First-principles data

HSEsol+SOC run on Au3In [#139] finished: volume of the conventional unit cell (Z = 4) = 281.6 Å³
PBE+D3(BJ) run on MoReS4 [Cm] finished: cell volume (Z = 2) = 204.6 Å³, volume per atom = 17.05 Å³
HSE06 run on In8Ga24O47Te [P1] finished: unit-cell volume = 938.4 Å³, number of formula units Z = 1, volume per atom = 11.73 Å³
PET-OMAD-S+D3(BJ) (machine-learned potential) run on KIBr2 [#166] finished: conventional cell volume (hexagonal axes) = 385.7 Å³, number of atoms in the cell = 12
PBEsol run on Ga2O3 [Pbcn] finished: unit-cell volume (Z = 4) = 188.9 Å³, volume per atom = 9.444 Å³
PET-OMAD-S (machine-learned potential) run on Ba4Sr3Ca2 [#12] finished: conventional cell volume = 919.9 Å³, number of formula units Z = 2
PET-OMat-S (machine-learned potential) run on SnGeSi4N8 [#6] finished: volume of the unit cell = 167.1 Å³, number of formula units Z = 1
r2SCAN+U run on NaSr9V6O25 [P3] finished: unit cell volume (41 atoms) = 646.2 Å³, volume per atom = 15.76 Å³
r2SCAN run on LaPdAs [#194] finished: conventional cell volume = 134.6 Å³, number of formula units Z = 2, volume per atom = 22.44 Å³
PBE run on Hf3Nb5N8 [#38] finished: unit cell volume (Z = 2) = 357.6 Å³
PBEsol run on LaMnSi2 [#63] finished: conventional cell volume = 287.2 Å³, number of atoms in the cell = 16
SevenNet-l3i5 (machine-learned potential) run on Pb2ZrTiO6 [#99] finished: unit cell volume (10 atoms) = 143.5 Å³